Computed values

At the r²SCAN+D4 level, hexagonal Te2W (P-62c, hexagonal) shows a unit cell volume (Z = 26) of 2123 Å³. At the r²SCAN level, Sr2Zn2In2GaPb3 (C2) shows a unit cell volume of 549.1 Å³, a number of formula units Z of 2 and a volume per atom of 27.46 Å³. At the GGA-PBEsol level, rhombohedral F6FeMn (R-3, rhombohedral) (remark: not the ground state) shows a conventional cell volume (hexagonal axes) of 328.6 Å³, a number of formula units Z of 3 and a volume per atom of 13.69 Å³. At the r²SCAN level, orthorhombic N2ScTi2 (Immm, orthorhombic) shows a cell volume V (Z = 2) of 123.3 Å³. According to r²SCAN, triclinic PS2ScSe2 (P1, triclinic) has a volume of the unit cell of 151.2 Å³ and a number of formula units Z of 1. At the GGA-PBE level, rhombohedral ordered Hg0.8Zn0.2S (R3m, rhombohedral) shows a unit cell volume (hexagonal axes) of 764.2 Å³, a number of atoms in the cell of 30 and a volume per atom of 25.47 Å³. According to r²SCAN, NiPt6Cu2 (Fmmm) has a unit cell volume of 504.0 Å³ and a number of atoms in the cell of 36. At the spline MEAM (force field) level, hexagonal Ti (P6/mmm, hexagonal) shows a unit cell volume (3 atoms) of 51.72 Å³.